Simulation summary

[HISS] D03 Fe3Ga (space group Fm-3m), at a pressure of 2 GPa (remark: doubtful: the result may have an error that comes from the set-up or the analysis): lowest zone-center optical phonon frequency (negative if imaginary) = -343.4 cm-1
[r2SCAN+rVV10 with HSE06 band edges] C2H8NNaO6P2 (space group P-1), Na vacancy (remark: further charges may be stable): ZPL energy for electron capture by the 0 charge state = 5.20 eV, relaxation energy E_rel (electron capture, initial charge 0) = 1.87 eV, mean phonon energy ħω for electron capture at q = 0 = 106 meV, lower bound on the electron–phonon coupling strength (Huang–Rhys S) for electron capture at defect charge 0 = 17.7, classical electron capture barrier for charge state 0 = 1.48 eV, peak emission energy E_em for electron capture at charge 0 (if radiative) = 3.33 eV
[hybrid DFT (HSE06)] amorphous In–Ga–Zn–O (14.3 at.% In, 14.3 at.% Ga, 14.3 at.% Zn and 57.1 at.% O), Sb-for-In substitution (Sb(In)) (remark: this method failed its lab check; a learned potential made the glass; often metastable): σ of ε(+2/+1) − E_VBM over sites = 0.38 eV
[r2SCAN+rVV10] Fr5PaSe5 (space group C2/m): average volume per atom = 41.7 Å^3/atom
[r2SCAN+rVV10] amorphous Si0.56B0.25Ge0.1Li0.09O1.74 (remark: a learned potential made the glass): harmonic specific heat at 500 K = 0.974 kJ/(kg K), harmonic specific heat at 600 K = 1.04 kJ/(kg K)
[r2SCAN+U shifted to the HSE06 gap] NbV3(PO4)6 (space group P1): refractive index for 589 nm light polarised at an angle of 40° to the a-axis = 2.20, refractive index for 589 nm light polarised at an angle of 50° to the a-axis = 2.29, refractive index at 589 nm in a direction 37° from the b axis = 3.36
[DFT (r2SCAN)] Ca2Ni9Ga (space group Cmmm): bulk elastic modulus = 136 GPa
[r2SCAN+rVV10] L12 CrPt3 (space group Pm-3m): electronic DOS in a window of about ±0.4 eV centered on the Fermi energy = 1.078 states/eV per atom, spin polarization near E_F = 50.88 %, highest spin moment of any atom = 3.101 μB; vs measured: ordered moment = 2.22 μB (for Cr, 300 K, ordered alloy)
[r2SCAN+rVV10] W(PO4)2 (space group P-3m1): bulk elastic modulus = 90 GPa
[r2SCAN+rVV10] RuAl2(111) on top of AgInO2(01-12): work of separation W_sep = 2.10 J/m², shortest nearest-neighbour distance across the interface = 1.77 Å, interface dipole = -0.42 eV
[r2SCAN+rVV10] SrPd2Bi2 (space group P21/m): mass per unit volume = 9.50 g/cm^3, energy above the convex hull of competing phases = -15 meV/atom, cohesive energy per atom = 3.82 eV/atom, total DOS at the Fermi energy = 0.41 per eV per atom
[HLE17] Mg2Zn2S3Se (space group P3m1): calculated energy gap = 2.86 eV
[r2SCAN+rVV10] RuIr2O7 (space group P42/mmc) (remark: the magnetic order is undecided): magnetic moment per atom = 0.15 Bohr magnetons per atom
[hybrid DFT (HSE06)] AlV3O9 (space group C2/c): calculated lowest direct bandgap = 3.90 eV, calculated E_g^SOC = 3.90 eV
[DFT (r2SCAN)] Sr2Eu(BO3)2 (space group C2/m): magnetic moment per atom = 0.64 Bohr magnetons per atom
[DFT (r2SCAN)] Sr2LaNpO6 (space group P21/c): E_hull = 20 meV/atom, cohesive energy per atom = 6.28 eV/atom, mass per unit volume = 6.62 g/cm^3, formation energy with SOC = -3.408 eV/atom
[PBEsol+DMFT] PdPbCl6 (space group R-3m): largest long-lived d-shell local moment in the paramagnetic state = 0.025 μB, maximum equal-time d-shell moment = 1.065 μB
[r2SCAN+U shifted to the HSE06 gap] CaMn2O4 (space group Pnma): static index of refraction (electronic only) = 2.28, ion-clamped dielectric constant = 5.22, index of refraction n for 589 nm light = 2.47, long-wavelength birefringence = 0.227, 589 nm birefringence = 0.353, lowest photon energy with direct absorption coefficient α_dir ≥ 1 μm⁻¹ = 1.65 eV; vs measured: CaMn2O4 (marokite, Pbcm): refractive index = 2.42 (single crystal, at 589 nm, greatest principal value, approximate value)
[DFT (r2SCAN)] In7Bi (space group I4/mmm): mean In Bader volume = 26.7 Å³, mean Bi Bader volume = 32.2 Å³
[DFT (r2SCAN)] Ca3Zn2Al4 (space group C2/m): lightness in the CIE L*a*b* color space = 82, redness (a*) = 1, CIELAB b* = 7, chroma (C*_ab) = 7
[r2SCAN+rVV10] AuSn4Sb2 (space group C2/m): free-carrier plasma frequency = 4.98 eV, rms band velocity at the Fermi level = 9.08 ×10⁵ m/s, ρλ = 19.4 ×10⁻¹⁶ Ω m², lowest plasma frequency ω_p = 3.31 eV, maximum plasma frequency = 5.78 eV, best-axis ρλ = 15.3 ×10⁻¹⁶ Ω m²
[Boltzmann equation in r2SCAN] CaRh2O4 (space group Pnma): relative coherence contribution to the lattice thermal conductivity at 300 K (BTE, r2SCAN) = 3.36 %, max-to-min anisotropy ratio of the phonon thermal conductivity at 300 K from r²SCAN BTE calculations = 3.44, lattice thermal conductivity along the least conductive direction at 300 K (r2SCAN) = 7.50 W/m-K, mean phonon Γ/ω at 300 K (r2SCAN BTE) = 1.27 %, r2SCAN BTE lattice thermal conductivity at 300 K, averaged over x, y and z = 14.69 W/m-K
[DFT (r2SCAN)] AuVS2 (space group R-3m): enthalpy of formation = -0.82 eV/atom
[r2SCAN + SOC] ZnAl2Se3S (space group P1), electrons: Seebeck coefficient S at T = 600 K and doping concentration 1e+18 cm⁻³ = -419 uV/K, Seebeck coefficient S at T = 600 K and doping concentration 1e+19 cm⁻³ = -230 uV/K, Seebeck coefficient S at T = 600 K and doping concentration 1e+20 cm⁻³ = -109 uV/K